Computed values

Task: estimate the r2SCAN+rVV10 result for C4H6S3 (space group P21/c).
Answer: unit cell volume (Z = 4) 618.3 Å³

Q: What does r2SCAN+rVV10 give for Rb3LaY2Te6 (space group C2/m)?
A: The unit cell volume is 912.5 Å³, the number of atoms in the cell is 24 and the volume per atom is 38.02 Å³.